Calculations on Mn3Al2Si3O12 in Ia-3d with r2SCAN+rVV10 (remark: in its own antiferromagnetic order) yield a total magnetic moment per atom of 0.00 μB/atom. With r2SCAN+U, we obtain for HgSc5Cr5F30 in #82 (remark: the magnetic order is undecided) a total magnetic moment per atom of 0.07 μB/atom. With r2SCAN+U, we obtain for NaAg2CeCl6 in P21/c a total magnetic moment per atom of 0.10 μB/atom. With DFT-r2SCAN, we obtain for Zr2NbAl in #63 a total magnetic moment per atom of 0.00 μB/atom. Calculations on GdMgCuAs2 in #156 with DFT-r2SCAN yield a total magnetic moment per atom of 0.00 μB/atom. Calculations on CdI2-type TiCl2 with DFT-r2SCAN (remark: in its own antiferromagnetic order) yield a total magnetic moment per atom of 0.00 μB/atom. Calculations on Na4PuO4 in #12 with DFT-r2SCAN yield a total magnetic moment per atom of 0.00 μB/atom. With DFT-r2SCAN, we obtain for Mg3Ti2VN6 in C2/m a total magnetic moment per atom of 0.00 μB/atom. With r2SCAN+rVV10, we obtain for La3CoBi in #62 a total magnetic moment per atom of 0.00 μB/atom. With DFT-PBEsol, we obtain for a CoCu2Al2(110) slab in #107 (thickness t = 4.2 Å) a total magnetic moment per atom of 0.21 μB/atom. With HSEsol, we obtain for Mg4Cd4Zn7GeSe16 in #82 a total magnetic moment per atom of 0.00 μB/atom. With r2SCAN+U, we obtain for Na2TlCeI6 in #146 a total magnetic moment per atom of 0.10 μB/atom. With r2SCAN+U, we obtain for LiVF5 in #15 (remark: the magnetic order is undecided) a total magnetic moment per atom of 0.14 μB/atom. With DFT-r2SCAN, we obtain for Ni2Pd3Cu2Au in #99 a total magnetic moment per atom of 0.00 μB/atom. With OFR2, we obtain for TaCo7 in #225 a total magnetic moment per atom of 1.14 μB/atom. Calculations on Y2InGe2 in #127 with DFT-r2SCAN yield a total magnetic moment per atom of 0.00 μB/atom.